Q: What does r²SCAN+rVV10 give for BaK₂Mo₂O₈ (R3m)?
A: The magnetic moment per atom is 0.00 μB/atom.

Task: estimate the DFT-HSE06 result for C₂H₁₄B₂N₂ (P2₁/c).
Answer: calculated minimum direct band gap 7.40 eV and calculated Eg^SOC 7.38 eV